Computed values

With r2SCAN+SOC, we obtain for AgIn5 [P-62m, hexagonal] a conventional cell volume (6 atoms) of 146.9 Å³.

With rVV10, we obtain for PbSnSe2 [R3m, rhombohedral] a conventional cell volume (hexagonal axes, Z = 3) of 363.4 Å³.

Calculations on C10H12N2O3S [P-1] with r2SCAN+rVV10 yield a conventional cell volume of 513.0 Å³ and a number of formula units Z of 2.

Calculations on Co3AuSn2 [P-3m1] with r²SCAN yield a conventional cell volume of 88.52 Å³ and a number of formula units Z of 1.

With revPBE, we obtain for Li2O [Fm-3m, cubic] a conventional cell volume (Z = 4) of 102.8 Å³ and a volume per atom of 8.570 Å³.

With PET-OMat-S (machine-learned potential), we obtain for Cd2Mg5S7 [R3m, rhombohedral] a conventional cell volume (hexagonal axes, Z = 3) of 1006 Å³.

With PBEsol, we obtain for Ta3Mo [Fm-3m] a conventional cell volume of 271.5 Å³ and a number of atoms in the cell of 16.

Calculations on AlYLu2O6 [R32, rhombohedral] with PBEsol yield a conventional cell volume (hexagonal axes, Z = 3) of 388.8 Å³.

With r²SCAN, we obtain for MnAlSi [P4/nmm, tetragonal] a conventional cell volume of 83.52 Å³, a number of formula units Z of 2 and a volume per atom of 13.92 Å³.

Calculations on Nb5In [P4/mmm, tetragonal] with LDA yield a conventional cell volume (6 atoms) of 106.0 Å³.

Calculations on CoCu2 [Fm-3m, cubic] with SCAN yield a conventional cell volume (12 atoms) of 165.8 Å³.

With LDA, we obtain for CdAl [R-3m, rhombohedral] a conventional cell volume (hexagonal axes, Z = 3) of 111.4 Å³.

Calculations on HfZr2In9 [Fmmm, orthorhombic] with PBEsol yield a conventional cell volume of 1042 Å³ and a number of atoms in the cell of 48.

Calculations on Ni9Zn2SbN3 [P4/mmm, tetragonal] with r²SCAN yield a conventional cell volume (15 atoms) of 162.6 Å³.

Calculations on Au8Ba2Bi3P [Pm, monoclinic] with PBEsol yield a conventional cell volume (Z = 1) of 335.9 Å³.

With PBEsol, we obtain for Th2In [I4/mcm, tetragonal] a conventional cell volume of 352.4 Å³ and a number of atoms in the cell of 12.